First-principles data

Within rev-vdW-DF2, orthorhombic SiSe₂ in Ibam is found to have a bulk modulus K of 15 GPa.

IrCo2Si3 in P4/mmm was studied in GGA-PBEsol, where its bulk modulus K equals 252 GPa.

Within PET-MAD-S 1.6 (machine-learned potential), Mg2ZnSeTe2 in I-4m2 is found to have a bulk modulus K of 43 GPa.

Within r²SCAN, monoclinic Mn₃VP₄ in Pm is found to have a bulk modulus K of 48 GPa.

cubic InPdIrY in F-43m was studied in r²SCAN, where its bulk modulus K equals 137 GPa.

Within SevenNet-0 (machine-learned potential), Nb11Cu in Immm is found to have a bulk modulus K of 167 GPa.

Within r²SCAN, monoclinic BiIr₂Zr₂Sb in Pm is found to have a bulk modulus K of 154 GPa.

Within r²SCAN, HfCu6Zn2Ga4 in Immm is found to have a bulk modulus K of 134 GPa.